Calculated properties

derived from G₀W₀@r2SCAN run on Rb4Au3Cl [Im-3m], start: r²SCAN finished: calculated mismatch between the G0W0 gap and 2.3 eV = 0.35 eV
derived from G₀W₀@r2SCAN run on Cd3O4Sr [Cmmm, no. 65] finished: calculated mismatch between the G0W0 gap and 2.3 eV = 0.92 eV